Simulation summary

According to HSE, GaAlBSb₃ in Cm (P1-ordered, unlike-pair fraction 57%) has a calculated band gap of 0.79 eV.

At the r²SCAN level, hexagonal Ta₂N in P-31m shows an interband ε2 (0.5 eV) of 23, an interband ε2 (0.75 eV) of 16, an interband ε2 (1 eV) of 19, an interband ε2 (1.25 eV) of 24, an interband ε2 (1.5 eV) of 28 and an interband ε2 (2 eV) of 24.